First-principles data

r2SCAN run on Na-Sr-Ca-Au compound NaSrCaAu2 (space group No. 136) finished: bulk resistivity at room temperature = 27 μΩ·cm
r2SCAN run on silver gallium thallium oxide Ag2GaTlO4 (space group No. 164) finished: mass per unit volume = 8.221 g/cm³, average distance from each atom to its closest neighbor = 2.091 angstrom, cell parameter a = 3.181 angstrom, c-axis length = 12.77 angstrom, avg. NN distance at the Tl site (6 neighbors) = 2.235 angstrom
HSE06 run on Li2PuSbSe4 (space group P2/m) finished: calculated band-gap energy = 1.3 eV
vdW-DF3-opt2 run on Ba2YCu4O8 (space group Cmmm) finished: formation enthalpy = -1.9 eV atom⁻¹
r2SCAN run on titanium iron arsenide TiFeAs (space group No. 129) finished: volume-normalized absorption cross section of a small nanosphere in water (400–700 nm) = 17 μm²/μm³, volume-normalized absorption cross section of a small nanosphere in water (700–1350 nm) = 3.8 μm²/μm³
r2SCAN run on lithium barium arsenide Li2BaAs2 (space group No. 139), magnesium atom occupying a lithium lattice site (MgLi), on 1 of 18 sublattice sites finished: largest single-site spin moment (m_max) = 0.029 μB
vdW-DF run on Ta-V-Pt compound TaVPt6 (space group No. 65) finished: magnetic moment = 0.1 μB per atom
r²SCAN+U run on alpha-VO(TeO3) (space group P21/c) (remark: without LO-TO splitting) finished: highest Γ-point phonon frequency = 820 cm⁻¹
r2SCAN run on gold gallium germanide Au6Ga2Ge (space group No. 12) finished: reflectance at 450 nm = 70 %, reflectance at 550 nm = 74 %, reflectance at 633 nm = 76 %, reflectance at 650 nm = 76 %
r2SCAN run on zirconium copper germanide Zr3Cu4Ge6 (space group No. 139) finished: width of the hyperbolic frequency range = 0.00 eV, avg. Im ε_inter for λ from 800 to 2500 nm = 40
LDA run on NaBS2 (space group No. 167), oxygen atom occupying a sulfur lattice site (OS) (2-fold site), on 1 of 24 sublattice sites (remark: doubtful: it includes the strain energy of another functional's geometry) finished: substitution energy E_sub = -3.1 eV
PET-OMat-S (machine-learned potential) run on magnesium zirconium nitride Mg2ZrN2 (space group No. 164), uniaxial [0001] strain of -2% finished: mean atomic volume = 14 Å³ per atom
PBEsol run on Mg-Au-Zn compound MgAuZn2 (space group No. 139), (100)-oriented surface, thickness t = 6.0 Å finished: WF = 4.2 eV
r²SCAN+rVV10 run on Cd2SiCAs4 (space group I-4) finished: equilibrium crystal shape (ECS) elongation = 1, flatness of the crystal's equilibrium form = 1.069, relative area of the most exposed facet family in the Wulff construction = 39 %, average surface energy of the equilibrium crystal shape = 0.73 J/m2, ΔE_f (5 nm particle) = 0.307 eV atom⁻¹, Wulff shape sphericity Ψ = 0.94
r2SCAN run on CuTiTeO6 (space group No. 15) finished: ΔE to next VB (same spin) = 0.00 eV
r2SCAN run on Pd-Ag-Au compound Pd4Ag4Au5 (space group No. 87) finished: V_zz at the Pd nucleus = 1.18 ×10²¹ V/m², η_Q(Pd) = 0.16, absolute value of eQV_zz/h at the palladium nucleus = 18.8 MHz, max. NQR freq. (Pd) = 5.60 MHz, V_zz at the Ag nucleus = -1.32 ×10²¹ V/m²
r2SCAN run on VPt3 (space group Pmmn) finished: maximum spin moment within an atomic sphere = 0.96 μB; vs lab value: VPt3 (phase not stated): ordered moment 1 μB (for V, 1.7 K, atomically ordered)
PET-MAD-S 1.6 (machine-learned potential) run on magnesium indium fluoride MgInF5 (space group No. 71) finished: mean atomic volume = 14 Å³ per atom
vdW-DF2 run on double perovskite Sr2AlTaO6 (space group No. 225) finished: calculated band-gap energy = 3.6 eV
r2SCAN run on Cm2AuP2O (space group C2/m) finished: calculated band gap with SOC = 0.00 eV
r2SCAN run on LiPr(SO4)2 (space group No. 14) finished: electron effective mass = 2.50 m_e
r2SCAN run on calcium yttrium sulfide Ca5Y3S8 (space group No. 166) (remark: metallic, and in good metals electrons carry most of the heat) finished: B/G = 1.47, longitudinal sound velocity = 6.45 km/s, transverse sound velocity = 3.85 km/s, average elastic wave velocity v_m = 4.27 km/s, θ_D = 452 K, minimum lattice thermal conductivity κ_min = 1.0 W m⁻¹ K⁻¹
r2SCAN run on yttrium iron silicide Y2Fe3Si5 (space group No. 128), (110)-oriented surface, top layer Y, then Si finished: WF = 3.4 eV
r²SCAN shifted to the HSE06 gap run on chalcopyrite BeGeP2 finished: calculated E_onset − E_g = 1.26 eV, absorption threshold for vertical transitions at α = 10 μm⁻¹ = 3.25 eV, direct optical absorption coefficient α at λ = 589 nm = 0.00 per μm, η_max of an ideal 0.5 μm thick solar cell (direct transitions only) = 3.6 %
HSE06 run on calcium iron oxide CaFe2O4 (space group No. 62) finished: optical permittivity ε_opt = 5.09, optical refractive index = 2.26, n_max − n_min = 0.081, below-bandgap Fresnel reflectance = 0.149, clamped-ion polarisability = 10.3 Å³ per formula unit
r²SCAN+rVV10 run on film of Pb2ZrTiO6(110) [I4mm] [perovskite (100)] on ZnSnAs2(100) [I-42d] finished: work of separation W_sep = 1.15 J/m2, smallest cross-interface atomic separation = 1.98 angstrom, interface dipole = -0.81 eV
r²SCAN+rVV10 run on amorphous Si83Ba17 oxide (remark: a learned potential made the glass) finished: harmonic specific heat at 500 K = 0.742 kJ/(kg K), harmonic specific heat at 600 K = 0.787 kJ/(kg K)
r²SCAN+U run on BiFe2SbO6 (space group No. 146) finished: magnetic moment = 0.0 μB per atom
r²SCAN+U shifted to the HSE06 gap run on Ni5GeO4(BO3)2 (space group No. 26) finished: RI at 589 nm (along a) = 2.00, index of refraction along b at a wavelength of 589 nm = 2.08, index of refraction for c-polarized light (589 nm) = 2.03
HSE06 run on BaGa2GeSe6 (space group No. 1) finished: magnetic moment = 0.0 μB per atom
PBEsol run on iron cobalt selenide FeCo2Se4 (space group No. 12) finished: mean atomic volume = 15 Å³ per atom
r2SCAN run on Sr-Ag-Sn compound Sr2Ag3Sn (space group No. 26) finished: single-crystal elastic constant C44 = 18.8 GPa, single-crystal elastic constant C55 = 11.8 GPa, single-crystal elastic constant C66 = 19.7 GPa